Computed values

Task: estimate the HSE06 result for the (011) surface of Ba3B2N4 (space group P212121) (ending in half a plane of Ba2N2 over Ba, from the bulk band edges).
Answer: E_vac − E_VBM 3.45 eV

Q: What does HSE06 give for the (110) elpasolite FeKRb2F6 surface (top layer 2 F, then Rb2KFeF2, from the bulk band edges)?
A: The E_vac − E_VBM is 8.15 eV.

Q: What does HISS give for the (010) surface of CaZrO3 (space group Cmcm) (20.7 Å film)?
A: The E_vac − E_VBM is 4.29 eV.

Q: What does r2SCAN give for the (11-20) surface of CaTiTeO6 (space group P312) (ending in 2 O over O, from the bulk band edges)?
A: The E_vac − E_VBM is 7.97 eV.

Q: What does r2SCAN give for the (10-4) surface of Sc4Ti3O12 (space group P-1)?
A: The E_vac − E_VBM is 6.65 eV.

Q: What does HSE06 give for the (01-11) CsK2ScP2O8 surface (space group P-3m1) (top layer a half layer of CsO2, then K, from the bulk band edges)?
A: The E_vac − E_VBM is 6.46 eV.

Q: What does r2SCAN+rVV10 give for the (010) surface of In3AsP2 (space group Cc)?
A: The E_vac − E_VBM is 5.32 eV.

Task: estimate the HSE06 result for the (311) HgNd2O4 surface (space group C2/m) (top layer 0.5 O (out of NdO), then a half layer of Hg, O, NdO0.5 (out of NdO) and NdO, from the bulk band edges) (remark: 4f levels left out).
Answer: E_vac − E_VBM 6.39 eV

Q: What does vdW-DF2 give for the (100) ordered ZnSe0.2Te0.8 surface (space group I-4m2) (6.4 Å thick)?
A: The E_vac − E_VBM is 5.49 eV.